Computed values

At the r²SCAN+rVV10 with HSE06 band edges level, an α-Al(100)/trigonal Pr2O2Se(01-11) stack (remark: this method failed a lab check: a barrier's change between two metals on one substrate; 4f levels left out) shows a Schottky barrier to the conduction band of 0.802 eV and a Schottky barrier to the valence band of 2.20 eV.
At the r²SCAN+D3(BJ) level, BeCu2GeS4 (space group Ama2) shows a calculated band gap of 0.78 eV.
At the DFT (r2SCAN) level, the Y-Ir-Ag compound Y2IrAg (space group P4/mmm, #123) shows a minimum yttrium–iridium bond distance d_min of 2.97 Å and a minimum yttrium–silver bond distance d_min of 3.15 Å.
According to DFT (r2SCAN), Mg3In3Ga2 (space group C2/m) has an interband contribution to ε_2 at 0.5 eV of 202, an interband contribution to ε_2 at 0.75 eV of 132, an interband contribution to ε_2 at 1 eV of 84, an interband contribution to ε_2 at 1.25 eV of 55, an interband contribution to ε_2 at 1.5 eV of 34 and an interband contribution to ε_2 at 2 eV of 17.